LaRuBiO6 (space group P312); r²SCAN; wavenumber of the lowest-lying optical phonon at the Brillouin zone centre (negative if imaginary) 76.60 cm^-1
intermetallic Ag8InSn2 (space group C2/m); r²SCAN; density of states at the Fermi level 0.29 per eV per atom
Cs3AgMoWO8 (space group P3m1); HSE06+BSE; ground-state direct-exciton binding energy 1.981 eV; refractive index at 589 nm including excitonic effects 1.841
Sc6Si (scandium silicide) (space group Pbcm); r²SCAN; V/N 23.6 Å³ per atom
CaAsPN4 (space group Cc); r²SCAN; ΔE_f -0.54 eV per atom
MgAl2VO6 (magnesium aluminum vanadium oxide) (space group P1), at a temperature of 300 K; r2SCAN+U; phonon frequency at 50% of cumulative κ_lat (grain size 100 nm) 142 cm^-1; phonon frequency at 90% of cumulative κ_lat (grain size 100 nm) 328 cm^-1
Mo3Se4 (molybdenum selenide) (space group R-3), (10-11) surface, terminated by Se over Se and Mo; r²SCAN; surface energy σ 0.31 J m⁻²
intermetallic Sr2Mg5In5 (space group Pmmm); r²SCAN; lightness (L*) 86; CIE a* 2; b* 0.00; CIELAB chroma C* 2
Pt8Ge (space group I4/mmm); r²SCAN; V/N 15.2 Å³ per atom
MgV4O10 (magnesium vanadium oxide) (space group P-1); Boltzmann equation in r2SCAN+U; wave-like tunneling fraction of the lattice thermal conductivity at 300 K from the Boltzmann transport equation with r2SCAN+U 4.87 %; mean phonon Γ/ω at 300 K (r2SCAN+U BTE) 1.81 %
YFI2 (space group P6_3/mmc), -1.5% (11-20) biaxial strain; r2SCAN+D3(BJ); wavenumber of the lowest-lying optical phonon at the Brillouin zone centre (negative if imaginary) 17.59 cm^-1
Ti3SiC2 (space group P63/mmc); r²SCAN; density of states at the Fermi level 0.36 per eV per atom